First-principles data

Mg8AuGa2 (Immm) / r2SCAN meta-GGA / states at the Fermi level: 0.29 per eV per atom